DFT results

| Crystal | Symmetry | Theory | Highest principal lattice thermal conductivity (LTC) at 300 K from an r2SCAN phonon BTE calculation [W/(m·K)] | Lattice thermal conductivity enhancement on isotopic purification at 300 K (r2SCAN) [%] |
|---|---|---|---|---|
| CdZn4Te5 | P3m1 | DFT-r2SCAN | 7.28 | 3.29 |